1. triclinic C16H28N2O16S2 (space group P-1, no. 2): r²SCAN+rVV10 number of electrons in occupied 2p states per N atom 3.9, centroid of the occupied N 2p PDOS (E_VBM = 0) -7.49 eV, number of electrons in occupied 3p states per S atom 1.5, centroid of the occupied S 3p PDOS (E_VBM = 0) -6.99 eV
2. Pt3Ga on a SiGe (001) substrate: r²SCAN with HSE06 band edges (remark: this method failed its lab check) E_c − E_F at the interface 0.68 eV, E_F − E_v at the interface 0.36 eV
3. monoclinic Ba2AgAuO4 (space group C2/m, no. 12), [100]–[001] shear strain: +3.38%: DFT-PBEsol ΔE vs. the undeformed cell 2.162 meV atom⁻¹, tangential stress 1.173 GPa
4. tetragonal LaSc2Zn3 (space group P4/mmm, no. 123): DFT (r2SCAN) bulk modulus 67 GPa
5. monoclinic Ca3Au2Sb2 (space group C2/m, no. 12): r²SCAN+rVV10 electric field gradient V_zz at Sb 29.5 ×10²¹ V/m², asymmetry parameter of the electric field gradient at Sb 0.64, abs(C_Q) for Sb 387 MHz, frequency of the uppermost Sb NQR line 109 MHz
6. rhombohedral Fe6CoPt (space group R-3m, no. 166): DFT (r2SCAN) formation energy from the elements -0.16 eV atom⁻¹
7. triclinic SrBi2B4O10 (space group P-1, no. 2), (001)-oriented surface, outermost layer O, subsurface O and BiO: DFT (r2SCAN) calculated E_g,surf 3.68 eV
8. Zr0.5Sc0.5B12 (space group Fm-3m), random alloy: DFT (r2SCAN) ⟨d_NN(Zr–B)⟩ 2.75 angstrom, ⟨d_NN(Sc–B)⟩ 2.75 angstrom
9. orthorhombic yttrium sesquitelluride (space group Pnma, no. 62), spin polarization neglected: vdW-DF3-opt2 ρ 6.25 g/cm³, density of states at the Fermi level 0.014 per eV per atom
10. trigonal yttrium trifluoride (space group P-3c1, no. 165), negative charge carriers (e⁻): r²SCAN + spin-orbit coupling (remark: The electrons are so heavy that they may hop rather than move in bands, which the calculation assumes) thermoelectric power at 300 K and a carrier density of 1e+18 cm⁻³ -799 μV K⁻¹, thermoelectric power at 300 K and a carrier density of 1e+19 cm⁻³ -601 μV K⁻¹, thermoelectric power at 300 K and a carrier density of 1e+20 cm⁻³ -402 μV K⁻¹, thermoelectric power at 300 K and a carrier density of 1e+21 cm⁻³ -202 μV K⁻¹
11. monoclinic Y5ZrAs6 (space group C2/m, no. 12): DFT (r2SCAN) Y 4d contribution to N(E_F) in states per eV per Y atom 0.23, Zr 4d contribution to N(E_F) in states per eV per Zr atom 0.53, As 4s contribution to N(E_F) in states per eV per As atom 0.001, As 4p contribution to N(E_F) in states per eV per As atom 0.066
12. tetragonal Sc8TeS3 (space group I4mm, no. 107): MACE-MPA-0 (machine-learned potential) formation energy from the elements -1.03 eV atom⁻¹
13. tetragonal LaAg2SnGe (space group I4mm, no. 107): DFT (r2SCAN) number of electrons in occupied 4p states per Ge atom 3.1, E_F-referenced center of mass of the occupied Ge 4p partial DOS -2.98 eV
14. rhombohedral NiGeF6 (space group R-3, no. 148), (01-12)-oriented surface: r²SCAN+U VBM depth below vacuum 9.93 eV
15. wolframite-type gallium tantalate, holes: r²SCAN + spin-orbit coupling thermoelectric power at 600 K and a carrier density of 1e+18 cm⁻³ 848 μV K⁻¹, thermoelectric power at 600 K and a carrier density of 1e+19 cm⁻³ 649 μV K⁻¹, thermoelectric power at 600 K and a carrier density of 1e+20 cm⁻³ 451 μV K⁻¹, thermoelectric power at 600 K and a carrier density of 1e+21 cm⁻³ 256 μV K⁻¹
16. trigonal La2Pd3PtIn2 (space group P3m1, no. 156): DFT (r2SCAN) (remark: metallic, and in good metals electrons carry most of the heat) K/G 2.84, longitudinal acoustic velocity 3.76 km s⁻¹, transverse sound velocity 1.84 km s⁻¹, average acoustic velocity 2.07 km s⁻¹, characteristic Debye temperature Θ 219 K, minimum lattice thermal conductivity κ_min 0.53 W m⁻¹ K⁻¹
17. AgIn3As2Te2 (space group P-4m2): OFR2 formation energy from the elements -0.30 eV atom⁻¹
18. tetragonal Hf2ZrPt4Sb4 (space group I-42m, no. 121), hydrogen at an interstitial site: r²SCAN with HSE06 band edges ZPL energy for electron capture by the 0 charge state 0.93 eV, reorganization energy for electron capture by the q = 0 defect 1.01 eV
19. Sr5RhAg (space group P21/m): DFT (r2SCAN) electric field gradient V_zz at Rh -1.12 ×10²¹ V/m², asymmetry parameter of the electric field gradient at Rh 0.14, electric field gradient V_zz at Ag -2.76 ×10²¹ V/m², asymmetry parameter of the electric field gradient at Ag 0.08
20. LiNO3 (space group R-3c): rev-vdW-DF2 calculated direct band gap 3.41 eV
21. Er2CdS4 spinel, geometry optimized with r2SCAN: CAM-B3LYP (remark: 4f levels left out) calculated VBM–CBM gap 4.82 eV; vs measured: band gap = 1.8 eV (spinel)
22. monoclinic NbAs2 (20-1) grown on tetragonal HfGeO4 (001): r²SCAN+rVV10 (remark: this method failed a lab check: work of separation) W_sep 0.768 J m-2
23. monoclinic C10H6CuN4O4 (space group P21/c, no. 14): r²SCAN+rVV10 number of electrons in occupied 2p states per N atom 3.3, centroid of the occupied N 2p PDOS (E_VBM = 0) -4.62 eV, number of electrons in occupied 1s states per H atom 0.6, centroid of the occupied H 1s PDOS (E_VBM = 0) -6.24 eV
24. trirutile iron tellurate: r²SCAN+U rms atomic displacement of iron per Cartesian direction at 0 K 0.038 angstrom, rms atomic displacement of tellurium per Cartesian direction at 0 K 0.027 angstrom, rms atomic displacement of oxygen per Cartesian direction at 0 K 0.053 angstrom
25. C11b molybdenum disilicide: DFT (r2SCAN) 298 K rms displacement ⟨u_c²⟩^(1/2) of molybdenum atoms 0.043 angstrom, root mean square atomic displacement (Mo, ⊥ c, 298 K) 0.044 angstrom, 298 K rms displacement ⟨u_c²⟩^(1/2) of silicon atoms 0.055 angstrom, root mean square atomic displacement (Si, ⊥ c, 298 K) 0.062 angstrom
26. trigonal Fe7Al2 (space group P-3m1, no. 164), at 10 GPa: PBEsol+DMFT largest local d moment surviving at long times in the paramagnet 2.154 μ_B, maximum short-time (τ = 0) d-shell moment 2.496 μ_B
27. hexagonal Co3Ru (space group P-6m2, no. 187): DFT (r2SCAN) electric field gradient V_zz at Ru 3.69 ×10²¹ V/m², asymmetry parameter of the electric field gradient at Ru 0.00, abs(C_Q) for Ru 41.1 MHz, frequency of the uppermost Ru NQR line 12.3 MHz
28. monoclinic NaC6O2Br4 (space group P21/c, no. 14), temp. 300 K: r²SCAN+rVV10 lattice thermal conductivity κ_l in the b direction 1.3 W m⁻¹ K⁻¹
29. tetragonal YMn2Pb2 (space group I4/mmm, no. 139): HISS (remark: not the ground state) lowest optical phonon frequency at Γ (imaginary shown as negative) 40.73 1/cm
30. rhombohedral MgZnTi2O6 (space group R3, no. 146): hybrid DFT (HSE06) calculated VBM–CBM gap 4.98 eV
31. C2H3F2NO (space group P21/c): r²SCAN+rVV10 number of electrons in occupied 2p states per N atom 4.1, centroid of the occupied N 2p PDOS (E_VBM = 0) -4.78 eV, number of electrons in occupied 2p states per F atom 5.2, centroid of the occupied F 2p PDOS (E_VBM = 0) -4.84 eV
32. orthorhombic Zr3NiIr2ZnIn2 (space group Amm2, no. 38): DFT (r2SCAN) bulk modulus 151 GPa